Simulation summary

LaScPt2Zn [I-4m2, tetragonal], (001) in-plane biaxial strain of -1.5% by PBEsol => lowest optical phonon at the zone centre (negative if imaginary) 72.97 cm⁻¹
CaRu2Al3 [P4/mmm] by PBEsol => lowest optical phonon at the zone centre (negative if imaginary) 99.17 cm⁻¹
SrC2 [C2/m, monoclinic] by r2SCAN => lowest optical phonon at the zone centre (negative if imaginary) 63.30 cm⁻¹
Cu2GeTe3 [P31m, trigonal] by PBEsol (remark: metallic, and in good metals electrons carry most of the heat; the lattice part leaves out scattering by electrons, so may be too high) => lowest optical phonon at the zone centre (negative if imaginary) 33.96 cm⁻¹, mean lattice thermal conductivity at 300 K 1.599 W/(m K), lattice thermal conductivity across the c axis at 300 K 1.490 W/(m K), lattice thermal conductivity along the c axis at 300 K 1.816 W/(m K), mean lattice thermal conductivity at 300 K with a single isotope of each element 1.609 W/(m K) [expt.: Cu2GeTe3 (phase not stated): thermal conductivity = 13 W/(m K) (polycrystal, 298 K), thermal conductivity = 0.13 W/(cm K), or 13 W/(m K) (300 K, with excess Ge)]
ordered Mg0.5Zn0.5O [P4/nmm, tetragonal], under uniaxial strain of -1.5% in the [100] direction by PBEsol => lowest optical phonon at the zone centre (negative if imaginary) 119.4 cm⁻¹, mean lattice thermal conductivity at 300 K 14.58 W/(m K), lattice thermal conductivity across the c axis at 300 K 16.28 W/(m K), lattice thermal conductivity along the c axis at 300 K 11.18 W/(m K), mean lattice thermal conductivity at 300 K with a single isotope of each element 14.87 W/(m K)
Pt2Al3 [P-3m1, trigonal], under uniaxial strain of -2.4% in the [0001] direction by r2SCAN => lowest optical phonon at the zone centre (negative if imaginary) 115.0 cm⁻¹
Cu4Sb [I4/m, tetragonal] by SOGGA => lowest optical phonon at the zone centre (negative if imaginary) 113.7 cm⁻¹
ordered Mo0.5W0.5Si2 [Cmmm, orthorhombic] by PET-MAD-S 1.6 (machine-learned potential) => lowest optical phonon at the zone centre (negative if imaginary) 193.5 cm⁻¹
VCrO2 [R-3m] by PBEsol (remark: not the ground state) => lowest optical phonon at the zone centre (negative if imaginary) 137.3 cm⁻¹
HfTiAsP [P63mc] by PBEsol => lowest optical phonon at the zone centre (negative if imaginary) 88.97 cm⁻¹, resistivity from phonons at 300 K (in the basal plane) 24.88 μΩ cm, resistivity from phonons at 300 K (along c) 34.60 μΩ cm, electron-phonon coupling constant λ 0.155, electrons' mean free path at 300 K 11.53 nm
Sc2CF2 [P-3m1, trigonal] by PBEsol => lowest optical phonon at the zone centre (negative if imaginary) 177.9 cm⁻¹, mean electronic relative permittivity 7.293, mean lattice thermal conductivity at 300 K 19.54 W/(m K), lattice thermal conductivity across the c axis at 300 K 27.92 W/(m K), mean lattice thermal conductivity at 300 K with a single isotope of each element 19.54 W/(m K), long-wavelength refractive index (mean over directions) 2.701
N2O [Pnma, orthorhombic], at 2 GPa by PET-OMAD-S+D3(BJ) (machine-learned potential) => lowest optical phonon at the zone centre (negative if imaginary) 45.01 cm⁻¹